First-principles data

Calculations on melt-quenched amorphous (Ta2O5)0.25(SiO2)0.487(HfO2)0.262 with r2SCAN with HSE06's shift (remark: a learned potential made the glass) yield a theoretical Tauc band gap of 5.181 eV and a refractive index at 633 nm of 1.815.

With r2SCAN with HSE06's shift, we obtain for amorphous Ge36Sb26Se38 (remark: a learned potential made the glass; this method failed a lab check: Tauc gap, between like materials) a theoretical Tauc band gap of 0.535 eV.

With r2SCAN with HSE06's shift, we obtain for melt-quenched amorphous (SiO2)0.817(B2O3)0.183 (remark: a learned potential made the glass) a theoretical Tauc band gap of 8.43 eV and a refractive index at 633 nm of 1.465.

With r2SCAN with HSE06's shift, we obtain for melt-quenched amorphous (B2O3)0.353(Al2O3)0.328(BaO)0.319 (remark: a learned potential made the glass) a theoretical Tauc band gap of 6.218 eV and a refractive index at 633 nm of 1.598.

With r2SCAN with HSE06's shift, we obtain for melt-quenched amorphous (SiO2)0.67(CaO)0.33 (remark: a learned potential made the glass) a theoretical Tauc band gap of 6.443 eV and a refractive index at 633 nm of 1.582.

Calculations on melt-quenched amorphous Si0.68Sr0.27Al0.05O0.51N0.8 with r2SCAN with HSE06's shift (remark: a learned potential made the glass) yield a theoretical Tauc band gap of 4.465 eV and a refractive index at 633 nm of 1.863.

Calculations on melt-quenched amorphous As30Te11Se59 (at.%) with r2SCAN with HSE06's shift (remark: a learned potential made the glass; this method failed a lab check: Tauc gap, between like materials) yield a theoretical Tauc band gap of 1.297 eV.

With r2SCAN with HSE06's shift, we obtain for melt-quenched amorphous (SiO2)0.54(B2O3)0.241(Al2O3)0.219 (remark: a learned potential made the glass) a theoretical Tauc band gap of 6.922 eV and a refractive index at 633 nm of 1.507.

With r2SCAN with HSE06's shift, we obtain for melt-quenched amorphous (SiO2)0.78(Al2O3)0.171(P2O5)0.049 (remark: a learned potential made the glass) a theoretical Tauc band gap of 6.770 eV and a refractive index at 633 nm of 1.519.

With r2SCAN with HSE06's shift, we obtain for amorphous Sb30Ge14Se40Te16 (remark: a learned potential made the glass; this method failed a lab check: Tauc gap, between like materials) a theoretical Tauc band gap of 0.958 eV.

With r2SCAN with HSE06's shift, we obtain for amorphous Si82Al18 oxynitride with 66% N (remark: a learned potential made the glass) a theoretical Tauc band gap of 5.07 eV and a refractive index at 633 nm of 1.886.

With r2SCAN with HSE06's shift, we obtain for melt-quenched amorphous TiO2–TeO2 (70 mol% TiO2, 30 mol% TeO2) (remark: a learned potential made the glass) a theoretical Tauc band gap of 3.646 eV and a refractive index at 633 nm of 2.337.

With r2SCAN with HSE06's shift, we obtain for melt-quenched amorphous Ga25Ge28Te14Se33 (at.%) (remark: a learned potential made the glass; this method failed a lab check: Tauc gap, between like materials) a theoretical Tauc band gap of 0.876 eV.

With r2SCAN with HSE06's shift, we obtain for melt-quenched amorphous (HfO2)0.75(MgO)0.25 (remark: a learned potential made the glass) a theoretical Tauc band gap of 5.577 eV and a refractive index at 633 nm of 2.024.

With r2SCAN with HSE06's shift, we obtain for melt-quenched amorphous Ge41Sb25Se34 (at.%) (remark: a learned potential made the glass; this method failed a lab check: Tauc gap, between like materials) a theoretical Tauc band gap of 0.584 eV.

Calculations on melt-quenched amorphous (Al2O3)0.351(SiO2)0.378(HfO2)0.27 with r2SCAN with HSE06's shift (remark: a learned potential made the glass) yield a theoretical Tauc band gap of 6.153 eV and a refractive index at 633 nm of 1.682.

With r2SCAN with HSE06's shift, we obtain for melt-quenched amorphous HfO2–SiO2 (84 mol% HfO2, 16 mol% SiO2) (remark: a learned potential made the glass) a theoretical Tauc band gap of 5.683 eV and a refractive index at 633 nm of 1.976.

With r2SCAN with HSE06's shift, we obtain for melt-quenched amorphous Ge37Te30Se14S19 (at.%) (remark: a learned potential made the glass; this method failed a lab check: Tauc gap, between like materials) a theoretical Tauc band gap of 0.920 eV.

With r2SCAN with HSE06's shift, we obtain for melt-quenched amorphous SiO2–P2O5–B2O3 (86.4 mol% SiO2, 9.1 mol% P2O5, 4.5 mol% B2O3) (remark: a learned potential made the glass) a theoretical Tauc band gap of 7.661 eV and a refractive index at 633 nm of 1.473.